First-principles data

ScV2B6 (P63/mmc) by PBEsol -> volume of the unit cell 148.6 Å³, number of atoms in the cell 18, volume per atom 8.255 Å³
Y5CSe4 (I4/m) by SevenNet-0 (machine-learned potential) -> volume of the unit cell (20 atoms) 455.6 Å³